DFT results

| formula | space group | functional | result |
|---|---|---|---|
| Na₂CrHf₂S₆ | C2/m | r2SCAN | Neel temperature 16 K; mean field temperature 26 K; Curie Weiss temperature -13 K; magnon bandwidth 4.2 meV; fastest magnon speed 2.1 km/s; slowest magnon speed 0.52 km/s |
| Sc₂CoSi | Amm2 | r2SCAN | Neel temperature 331 K; mean field temperature 455 K; Curie Weiss temperature 342 K |